First-principles data

## (001) monoclinic zinc molybdate surface, slab: large
the study of adsorption in HSE06 (starting from r2SCAN's structures) results
adsorption energy of CO by HSE06: -0.47 eV